When intermetallic FeNi2Pt9 (space group P4/mmm) is calculated with r2SCAN + spin-orbit coupling, the magnetic anisotropy constant is -1.37 MJ/m³, the magnetic anisotropy energy is -0.49 meV per magnetic atom and the spin magnetisation is 0.56 T.

We ran r2SCAN+rVV10 on KSrYCl6 (space group P-31c) and found that its nearest neighbours (Y–Cl) is 2.64 Å, its nearest neighbours (Sr–Cl) is 2.88 Å and its nearest neighbours (K–Cl) is 3.11 Å.

We ran r²SCAN on the calcium nickel rhodium arsenide CaNiRhAs2 (space group P4/nmm) and found that its reflectance (450 nm) is 41 %, its reflectance (550 nm) is 53 %, its reflectance (633 nm) is 53 % and its reflectance (650 nm) is 52 %.

When CrNaSi2O6 (space group C2/c) (at 600 kelvin) is calculated with r2SCAN+U, the lattice thermal conductivity is 4.7 W/(m K), the isotopically pure lattice thermal conductivity is 4.7 W/(m K), the lattice thermal conductivity in 100 nm grains is 3.9 W/(m K), the lattice thermal diffusivity is 1.4 mm²/s, the isochoric heat capacity is 3.43 MJ/(m³ K) and the heat capacity weighted anharmonic linewidth percent of frequency is 2.8.

We ran r²SCAN on Ga4Si (space group I4/m) and found that its volume is 17 Å³ per atom.

When Ca2Fe(PO4)2·4H2O (space group P-1) is calculated with r2SCAN+U shifted to the HSE06 gap, the refractive index at 589 nm (at 19° from a) is 1.63, the refractive index at 589 nm (at 28° from c) is 1.65 and the refractive index at 589 nm (at 21° from b) is 1.67.

When Fe3Sr2O3Se2 (space group Pbam) is calculated with r²SCAN, the field gradient Vzz (Sr) is -3.13 ×10²¹ V/m², the field gradient's asymmetry (Sr) is 0.69, the quadrupole coupling size (Sr) is 23.1 MHz, the highest NQR line (Sr) is 3.70 MHz, the field gradient Vzz (Se) is 8.45 ×10²¹ V/m² and the field gradient's asymmetry (Se) is 0.18.

We ran r²SCAN on As4Se5 (space group P21) and found that its energy of formation is -0.1 eV per atom.

We ran r2SCAN+rVV10 on YSb2 (space group Cmce) (remark: metallic, and in good metals electrons carry most of the heat) and found that its bulk over shear modulus is 1.89, its longitudinal sound speed is 4.10 km/s, its transverse sound speed is 2.28 km/s, its mean sound speed is 2.54 km/s, its Debye temperature is 250 K and its minimum lattice thermal conductivity is 0.53 W/(m K).

We ran OFR2 on chromous sulfide (CrS) (space group C2/c) and found that its spin moment of Cr is 3.06 μB. In the lab, CrS (C2/c) shows an ordered moment of 3.4 μB (for Cr, 77 K).

We ran r2SCAN+rVV10 on β-MoTe2 (001)/CsCl-type NdCd (111) and found that its work of separation is 1.28 J/m², its shortest distance across is 2.97 Å and its contact potential is 2.25 eV.

When the sodium barium niobium oxide NaBaNb2O6 (space group P4/mmm) is calculated with r²SCAN, the shear modulus is 108 GPa and the Young's modulus is 272 GPa.

We ran r²SCAN on Sc3GeN (space group Cmcm) and found that its nearest neighbours (Sc–N) is 2.23 Å and its nearest neighbours (Sc–Ge) is 2.84 Å.

We ran r2SCAN+rVV10 on mixed-valence perovskite AuCsBr3 and found that its net moment is 0.0 μB per atom.

When the tungsten molybdenum sulfide W3MoS8 (space group P-6m2) is calculated with r2SCAN+rVV10 and r2SCAN, the strongest infrared line is 384 cm-1, the strongest infrared line's intensity is 38.7 km/mol, the total infrared intensity is 72.3 km/mol and the highest polar longitudinal frequency is 473 cm-1.

We ran r²SCAN on tetragonal germanium monophosphide (space group I4mm) and found that its plasma energy (a) is 9.8 eV and its plasma energy (c) is 3.1 eV.

When HgCuSeCl (space group Pbam) is calculated with r²SCAN, the rms displacement along one axis at 298 K (Cu) is 0.164 Å, the rms displacement along one axis at 298 K (Hg) is 0.162 Å, the rms displacement along one axis at 298 K (Se) is 0.132 Å and the rms displacement along one axis at 298 K (Cl) is 0.162 Å.

We ran r²SCAN on intermetallic Ti2V3Al3 (space group Pmmm) and found that its elastic constant (C44) is 96.9 GPa, its elastic constant (C55) is 138 GPa and its elastic constant (C66) is 123 GPa.

When the lithium titanium nitride LiTi4N5 (space group I4/m) is calculated with r²SCAN, the density is 4.83 g/cm³, the energy above competing phases is -1 meV/atom, the cohesive energy is 6.22 eV/atom and the states at Fermi level is 0.26 per eV per atom.

We ran GGA-PBEsol on Al substituting for Mg (next to 3 Ir and 5 Rh) in Mg4IrRh3 (space group R-3m) (1 in 16) and found that its density of states within about 0.4 eV of the Fermi level is 0.765 states/eV per atom.

When Cr incorporated on the Cu sublattice (CrCu) in CuLa3SiSe7 (space group P6_3) is calculated with DD-RSH-CAM, the transition level below conduction band (+2/+1) is 1.78 eV and the transition level below conduction band (+1/0) is 0.59 eV.

We ran r2SCAN+rVV10 on the barium calcium sulfide BaCa3S4 (space group P6_3/mmc) and found that its bulk modulus is 58 GPa.

We ran r²SCAN on the lithium silver antimonide Li2AgSb (space group F-43m) and found that its mean Bader basin volume (Li) is 3.9 Å³, its mean Bader basin volume (Ag) is 25.6 Å³ and its mean Bader basin volume (Sb) is 38.9 Å³.

When the niobium ruthenium zinc boride Nb5Ru10ZnB4 (space group P4/m) is calculated with r²SCAN, the field gradient Vzz (Zn) is 0.67 ×10²¹ V/m², the field gradient's asymmetry (Zn) is 0.00, the quadrupole coupling size (Zn) is 1.97 MHz, the highest NQR line (Zn) is 0.591 MHz, the field gradient Vzz (B) is 0.24 ×10²¹ V/m² and the field gradient's asymmetry (B) is 0.48.